Calculated properties

orthorhombic V7WO16 (#69), double counting: fixed, bands: r2scan, kelvin: 600; r²SCAN+DMFT at 600 K with a fixed double counting; relative change in ρ at one-tenth of the assumed scattering rate: 28 %; paramagnetic PF (DMFT, 600 K): 2.6 μW/(cm K²); electronic contribution to the thermal conductivity of the paramagnetic phase at 600 K (DMFT): 5.5 W/m·K